Calculated properties

compound  symmetry  method  unit-cell volume [Å³]  number of formula units Z
orthorhombic Bi9Cd4Sr9  Pbam, no. 55  HSE06  1547  2